Calculated properties

Within r2SCAN+rVV10, CrGa15Si8Te8 (space group C2) is found to have a cell volume V of 1629 Å³, a number of atoms in the cell of 64 and a volume per atom of 25.46 Å³.

Within DFT (PBEsol), CeP2 (space group P21/c) is found to have a cell volume V (12 atoms) of 234.7 Å³.

Within r2SCAN+rVV10, TiZr₂O₆ (space group P2₁/c, no. 14) is found to have a cell volume V of 401.4 Å³ and a number of atoms in the cell of 36.

CoTe (space group P6₃/mmc, no. 194) was studied in DFT (PBEsol), where its cell volume V (4 atoms) equals 66.86 Å³.

Within r2SCAN+rVV10, PtP₂S₆ (space group C2, no. 5) is found to have a cell volume V of 373.0 Å³ and a number of atoms in the cell of 18.

Within r2SCAN+rVV10, TlMgSbO₄·6H₂O (space group Pmn2₁, no. 31) is found to have a cell volume V of 503.0 Å³ and a number of atoms in the cell of 50.

zinc-blende InSb (space group F-43m) was studied in DFT (r2SCAN), where its cell volume V equals 281.6 Å³, its number of formula units Z equals 4 and its volume per atom equals 35.21 Å³.

rock-salt ZrSe was studied in r2SCAN+rVV10, where its cell volume V equals 162.3 Å³, its number of formula units Z equals 4 and its volume per atom equals 20.29 Å³.

Within hybrid DFT (HSE06), BiSbS2O2 (space group Cmcm) is found to have a cell volume V of 435.2 Å³, a number of atoms in the cell of 24 and a volume per atom of 18.13 Å³.

Within DFT (PBEsol), Ti₂CoMnO₆ (space group R3, no. 146) (remark: not the ground state) is found to have a cell volume V (hexagonal axes, 30 atoms) of 302.0 Å³ and a volume per atom of 10.07 Å³.

Li₂K₂SiSe₄ (space group Ibam, no. 72) was studied in DFT (r2SCAN), where its cell volume V equals 919.4 Å³, its number of atoms in the cell equals 36 and its volume per atom equals 25.54 Å³.

Sn₂Si₃CGe₄ (space group R3m, no. 160) was studied in DFT (PBEsol), where its cell volume V (hexagonal axes, 30 atoms) equals 646.1 Å³.

VMnRbO₄ (space group P6₃, no. 173) was studied in DFT (PBE), where its cell volume V (14 atoms) equals 259.6 Å³.

Within SevenNet-0 (machine-learned potential), Ta2Mn3Co (space group R-3m) is found to have a cell volume V (hexagonal axes) of 235.1 Å³ and a number of atoms in the cell of 18.

Co4Pt (space group I4/m) was studied in DFT (r2SCAN), where its cell volume V (10 atoms) equals 118.8 Å³.

Within r2SCAN+rVV10, HfLa₂N₂Se₂ (space group I4/mmm, no. 139) is found to have a cell volume V (14 atoms) of 278.5 Å³.